C30H24N4 [P-1] by r²SCAN+rVV10 → electron m* (∥ a) 1.4 m₀
Ag2Al3 [P-3m1] by r2SCAN meta-GGA → mean atomic volume 17.6 Å^3/atom
magnesite (magnesium carbonate) by r2SCAN meta-GGA → E_hull 0.0 meV/atom, energy of cohesion 5.78 eV per atom, crystallographic density Dx 3.02 g/cm3 [lab value: cohesive energy = 2725 kJ/mol (standard enthalpy of atomisation), density = 3 g/cm³ (magnesite, specific gravity)]
PbInCl3 [Pnma] by r²SCAN+rVV10 → shear modulus 8 GPa, elastic modulus 21 GPa